DFT results

With r²SCAN, we obtain for Zr2Rh2In [P4/mbm, no. 127] a real part of the relative permittivity at 633 nm of 5.5 and an imaginary part of the dielectric constant at a wavelength of 633 nm of 20. Calculations on a neutral selenium-on-cadmium antisite (site 5 of 8) in ordered CdS0.25Se0.75 [Pm, no. 6] (32-atom cell, from the pure elements) with LDA (remark: doubtful: it includes the strain energy of another functional's geometry) yield a formation energy of 2.77 eV. With r²SCAN, we obtain for La3Mg4Sn4 [Immm] a density ρ of 5.38 g/cc, a formation energy with respect to competing phases of 37 meV/atom, a cohesive energy of 3.51 eV per atom and an electronic density of states at the Fermi level N(EF) of 0.40 per eV per atom. With r²SCAN, we obtain for LaPd5Ga2 [Immm, no. 71] a Ga quadrupolar coupling constant CQ (absolute value) of 20.2 MHz and a highest NQR transition frequency for Ga of 10.5 MHz. With HISS, we obtain for BaLaAl2Ge2 [P-3m1, no. 164] a DOS near EF (about ±0.4 eV) of 0.350 states/eV per atom. Calculations on Cd5HgSe3Te3 [P3m1, no. 156] with r2SCAN+D4 yield a mean atomic volume of 31.7 A^3/atom. With r2SCAN+rVV10, we obtain for Ta2O5-GeO2 glass (49.6 mol% GeO2, balance Ta2O5) (remark: a learned potential made the glass) a harmonic cV at 100 K of 0.143 kJ/(kg K), a harmonic cV at 150 K of 0.209 kJ/(kg K), a harmonic cV at 200 K of 0.261 kJ/(kg K), a harmonic cV at 250 K of 0.300 kJ/(kg K), a harmonic cV at room temperature of 0.330 kJ/(kg K) and a harmonic cV at 400 K of 0.371 kJ/(kg K). With HSE06 with spin–orbit coupling, we obtain for InGaAlSb3 [Imm2] an intrinsic a-axis conductivity normalised by the relaxation time τ at 600 K of 0.0021 ×10¹⁸ per Ω m s, an intrinsic a-axis conductivity normalised by the relaxation time τ at 900 K of 0.051 ×10¹⁸ per Ω m s, an intrinsic σ/τ along b at 600 K of 0.0019 ×10¹⁸ per Ω m s, an intrinsic σ/τ along b at 900 K of 0.044 ×10¹⁸ per Ω m s, a c-axis electrical conductivity per relaxation time σ/τ of the undoped material at 600 K of 0.0016 ×10¹⁸ per Ω m s and a c-axis electrical conductivity per relaxation time σ/τ of the undoped material at 900 K of 0.036 ×10¹⁸ per Ω m s. With r²SCAN, we obtain for CaY2Au3In3 [Amm2] a computed fundamental gap including spin–orbit effects of 0.00 eV. With PET-OMAD-S (machine-learned potential), we obtain for GeSiC [Ima2, no. 46] (at 6 GPa) a mean atomic volume of 12.8 A^3/atom. Calculations on TlInF6 [R-3, no. 148] with r2SCAN, without spin-orbit coupling yield an electron effective mass m* of 0.55 m0. Calculations on Ti3Cu2AgS8 [R-3m, no. 166] with r2SCAN+SOC yield a mean atomic volume of 18.3 A^3/atom. With r2SCAN+rVV10 shifted to the HSE06 gap, we obtain for SrI2 [Pbca, no. 61] a refractive index along the a axis at 589 nm of 2.02, a n (E ∥ b, λ = 589 nm) of 2.02 and a refractive index along the c axis at 589 nm of 2.03. Experiment gives SrI2 (Pbca) a refractive index of 2.05 (at 435 nm, Eu-doped scintillator, at emission maximum) and a refractive index of 2.05 (at 435 nm, Eu-doped). With r²SCAN, we obtain for MgAl4 [Immm, no. 71] a hyperbolic window width of 0.00 eV and a mean imaginary part of the interband dielectric function from 800 to 2500 nm of 59. With r2SCAN with spin–orbit coupling, we obtain for Cu2CdSnSe3S [Cm, no. 8] (remark: The undoped crystal's own electrons and holes change the coefficient by 10 μV/K or more up to 10¹⁹ per cm³ at 300 K, up to 10²⁰ at 600 K and up to 10²⁰ at 900 K, and the second set's often at heavier doping and lower temperature too. Those values, of which some even have their sign reversed, hang on the gap, and on giving electrons and holes the same relaxation time. r2SCAN usually makes a gap too narrow. HSE06 gives these bands a gap of 0.71 eV) an undoped Seebeck coefficient along the third-best conducting direction at room temperature of -110 μV/K, an undoped Seebeck coefficient along the third-best conducting direction at 600 K of -70 μV/K and an undoped Seebeck coefficient along the third-best conducting direction at 900 K of -53 μV/K. With r²SCAN, we obtain for SrGeIrO6 [P-31c, no. 163] an average on-site harmonic force constant for strontium of 96 N/m, an average on-site harmonic force constant for germanium of 369 N/m, an average on-site harmonic force constant for iridium of 772 N/m and an average on-site harmonic force constant for oxygen of 235 N/m. Calculations on Fe4Cu2Al3Ga3 [I4/mmm] with SevenNet-0 (machine-learned potential) (remark: doubtful: it relaxed to a cell whose proportions differ from the given one's by over 8%) yield a Hill shear modulus of 34.18 GPa, a modulus of elasticity (Hill average) of 93.46 GPa, a highest Γ-point phonon frequency of the simulation cell of 279.4 cm⁻¹, a Voigt-Reuss-Hill Poisson ratio ν_VRH of 0.367, a longitudinal sound speed in the polycrystalline material of 4.777 km/s and a transverse sound velocity vt of the polycrystalline aggregate of 2.189 km/s. Calculations on Sn5Pb3Si2 [Imm2] (-4.5% biaxial strain in the (010) plane) with r²SCAN yield a unit cell dimension a of 4.317 Å, a b-axis lattice constant of 4.764 Å, a cell parameter along the c axis of 31.22 Å, a density ρ of 6.575 g/cc, an average distance from each atom to its closest neighbor of 2.707 Å and a minimum first-shell coordination distance d_min of Si of 2.601 Å. With r2SCAN+rVV10 shifted to the HSE06 gap, we obtain for CsTlHgBr6 [P312] a computed E_onset − Eg of 0.28 eV, a direct absorption edge (α = 10 μm⁻¹) of 3.23 eV, an absorption coefficient at 589 nm from direct transitions of 0.00 per μm and an ideal solar cell efficiency for a 0.5 μm thick absorber with direct absorption only of 6.5 %. Calculations on Ta2V3Si [P63/mmc, no. 194] with r²SCAN yield a percent change in lattice parameter a per 1% change in volume of 0.40 and a per cent change in c-axis length for a unit-cell volume change of 1 per cent of 0.20. With Boltzmann equation in r2SCAN+U+rVV10, we obtain for CuMnCl3 [R-3] (remark: without scattering by spins) a smallest principal value of the lattice thermal conductivity tensor at room temperature from the Boltzmann transport equation with r²SCAN+U of 0.82 W m-1 K-1, a ratio of maximum to minimum directional lattice thermal conductivity at room temperature from the Boltzmann transport equation with r2SCAN+U of 2.80 and an orientation-averaged phonon thermal conductivity at room temperature calculated with vdW-corrected r²SCAN+U of 1.79 W m-1 K-1. Calculations on BaCoOsO6 [P312] (at 300 K) with r2SCAN+U yield a 50% thermal conductivity accumulation frequency at 100 nm grain size of 64 cm⁻¹ and a 90% thermal conductivity accumulation frequency at 100 nm grain size of 203 cm⁻¹. With HSE, we obtain for Na4Li2Lu4O9 [P21/m] a net spin moment of 0.00 μ_B/atom. Calculations on NiTiTeO6 [P42nm, no. 102] with r²SCAN yield a net spin moment of 0.00 μ_B/atom.